| formula | space group | system | theory | metastable (+/0) defect level above the top of the valence band [eV] | metastable (+/0) defect level below the bottom of the conduction band [eV] | metastable (0/−) defect level above the top of the valence band [eV] | metastable (0/−) defect level below the bottom of the conduction band [eV] | metastable (−/2−) defect level above the top of the valence band [eV] | metastable (−/2−) defect level below the bottom of the conduction band [eV] |
|---|---|---|---|---|---|---|---|---|---|
| monoclinic HfO2 | P21/c | Al on Hf's site next to Al on Hf's site | HSE06 | 0.22 | 5.46 | 2.37 | 3.32 | 1.18 | 4.50 |